With r2SCAN, we obtain for La$_{2}$V$_{2}$As$_{2}$O$_{3}$ (I4/mmm, tetragonal) a volume of the conventional unit cell (Z = 2) of 309.6 Å³. With r2SCAN+rVV10, we obtain for TlNbF$_{8}$ (P$\bar{1}$, triclinic) a unit cell volume of 340.2 Å³ and a number of formula units Z of 2. Calculations on SnSeS (P6$_{3}$mc, hexagonal) with r2SCAN+rVV10 yield a volume of the unit cell of 147.7 Å³ and a number of formula units Z of 2. Calculations on ZnCdIn$_{4}$Se$_{8}$ (C2, monoclinic) with PET-MAD-S 1.6 (machine-learned potential) yield a unit-cell volume (28 atoms) of 794.2 Å³. Calculations on Nb10C7 (C2/m) with r2SCAN yield a cell volume V (Z = 2) of 442.3 Å³. Calculations on Zr8Pt2In3Ga3 (I4/mmm) with r2SCAN yield a unit cell volume of 633.8 Å³, a number of atoms in the cell of 32 and a volume per atom of 19.81 Å³. With PET-OMat-S+D3(BJ) (machine-learned potential), we obtain for C$_{7}$H$_{12}$Cl$_{6}$N$_{6}$O$_{6}$ (C2, monoclinic) a unit cell volume (Z = 2) of 889.9 Å³. With PBE, we obtain for YTiSb (I4/mmm) a unit cell volume (Z = 4) of 281.6 Å³ and a volume per atom of 23.47 Å³. With PBEsol, we obtain for HfZrSiP (P$\bar{6}$m2, hexagonal) a unit cell volume of 147.6 Å³ and a number of formula units Z of 2. Calculations on H$_{4}$CoO$_{2}$Cl$_{2}$ (C2/m, monoclinic) with PBEsol yield a volume of the conventional unit cell (18 atoms) of 211.1 Å³. With r2SCAN, we obtain for IrPdNi2Si2Ge2 (Pm, #6) a cell volume (Z = 1) of 111.7 Å³ and a volume per atom of 13.96 Å³. With r2SCAN+rVV10, we obtain for Mg$_{2}$CdTe$_{3}$ (P4$_{2}$/mnm, tetragonal) a cell volume of 847.7 Å³, a number of atoms in the cell of 24 and a volume per atom of 35.32 Å³. Calculations on Fe4Co4C (I4/mmm) with r2SCAN yield a cell volume V of 198.9 Å³, a number of formula units Z of 2 and a volume per atom of 11.05 Å³. With PET-OMat-S (machine-learned potential), we obtain for Ti$_{8}$V (I4/mmm, tetragonal) a cell volume V (Z = 2) of 303.9 Å³ and a volume per atom of 16.88 Å³. Calculations on FeRh$_{3}$ (I4/mmm, tetragonal) with r2SCAN yield a unit cell volume of 107.7 Å³ and a number of atoms in the cell of 8. Calculations on Na$_{3}$PdAs$_{3}$ (Pnma, orthorhombic) with r2SCAN yield a cell volume V of 643.7 Å³ and a number of atoms in the cell of 28.